First-principles data

We ran DFT (r2SCAN) on HfNbF6 (Fm-3m) (remark: doubtful: a missing or small moment may come from starting with too little spin, or none) and found that its lowest q = 0 optical phonon frequency ν_opt (minus sign if imaginary) is 66.23 1/cm. When BaNi₂Si₂ (#12) is calculated with MACE-MPA-0 (machine-learned potential), the lowest q = 0 optical phonon frequency ν_opt (minus sign if imaginary) is 55.50 1/cm. When GaGe₂Sb (#122) (pressurized to 6 GPa) is calculated with DFT (PBEsol), the lowest q = 0 optical phonon frequency ν_opt (minus sign if imaginary) is 37.23 1/cm. We ran DFT (PBEsol) on NiO (P42/mmc) and found that its lowest q = 0 optical phonon frequency ν_opt (minus sign if imaginary) is 215.8 1/cm.